DFT results

At the r2SCAN level, tetragonal Zn$_2$MnSr$_2$As$_2$O$_2$ in I4/mmm shows a strontium electric field gradient (V$_{zz}$) of 2.06 ×10²¹ V/m², a η$_Q$(Sr) of 0.00, an absolute value of eQV_zz/h at the strontium nucleus of 15.2 MHz, a maximum strontium nuclear quadrupole resonance (NQR) frequency of 2.53 MHz, a manganese electric field gradient (V$_{zz}$) of 12.5 ×10²¹ V/m² and a η$_Q$(Mn) of 0.00.